Calculated properties

1. RbHgCrF6 (P312): r2SCAN+U unit cell volume (9 atoms) 165.3 Å³